Calculated properties

With r2SCAN and r2SCAN+rVV10, we obtain for ordered In0.5Al0.5Sb (P-4m2, tetragonal) a static dielectric constant ε_0 of 13.7.
With PBEsol + spin-orbit coupling, we obtain for GeSbTe3 (R3m, rhombohedral) a median phonon energy weighted by contribution to the resistivity at 77 K of 7.7 meV.